DFT results

Compound, Space group, Theory, Second-order elastic constant C44 [GPa], Second-order elastic constant C55 [GPa], Second-order elastic constant C66 [GPa], Second-order elastic constant C15 [GPa], Second-order elastic constant C25 [GPa], Second-order elastic constant C35 [GPa]
SrIr2P2, "C2/c, monoclinic", DFT-r2SCAN, 63.0, 43.1, 60.8, 6.6, 6.5, 12.8